DFT results

| formula | symmetry | functional | result |
|---|---|---|---|
| zirconia | Pca2₁ | DFT (PBE) | volume of the unit cell 139.3 Å³; number of formula units Z 4; volume per atom 11.61 Å³ |
| WRh₂Zn | Fm3̄m | DFT (r2SCAN) | volume of the unit cell 228.5 Å³; number of atoms in the cell 16 |
| Tl₂Se₅ | C2/m | DFT (PBEsol) | volume of the unit cell 372.4 Å³; number of formula units Z 2 |
| TiSi₃C₄ | P3m1 | DFT (r2SCAN) | volume of the unit cell 88.02 Å³; number of formula units Z 1 |
| La₂₃AgAl₇₂ | P6̄m2 | DFT (PBEsol) | volume of the unit cell 2063 Å³; number of atoms in the cell 96 |
| PbS | P63mc | rev-vdW-DF2 | volume of the unit cell 235.7 Å³; number of formula units Z 4 |
| Sn₂PtS₃Se₃ | P3m1 | r²SCAN+D3(BJ) | volume of the unit cell (Z = 1) 207.0 Å³ |
| Na₂MgSn | P6₃/mmc | DFT (r2SCAN) | volume of the unit cell 219.2 Å³; number of atoms in the cell 8 |
| Mo2C | I4/mcm | hybrid DFT (HSE06) | volume of the unit cell (Z = 4) 137.9 Å³; volume per atom 11.50 Å³ |
| titanite-type CaSi2O5 | C2/c | DFT (PBE) | volume of the unit cell (Z = 4) 331.5 Å³ |
| CuGa₂AlO₅ | P3m1 | r²SCAN+rVV10 | volume of the unit cell (Z = 1) 92.89 Å³; volume per atom 10.32 Å³ |
| Ba4Ir3RhSb4F4 | I-42m | DFT (PBEsol) | volume of the unit cell (32 atoms) 700.9 Å³ |
| Cu₂ZnPbS₄ | P4̄2m | DFT (r2SCAN) | volume of the unit cell (8 atoms) 165.2 Å³; volume per atom 20.64 Å³ |
| In₄SbP₃ | Pm3̄m | GFN1-xTB (tight binding) | volume of the unit cell 167.7 Å³; number of atoms in the cell 8; volume per atom 20.96 Å³ |
| TiV3Pb2Ge2 | P3m1 | DFT (r2SCAN) | volume of the unit cell 152.8 Å³; number of formula units Z 1 |
| LaPd₈Cu₄ | I4/mmm | DFT (r2SCAN) | volume of the unit cell 395.7 Å³; number of atoms in the cell 26 |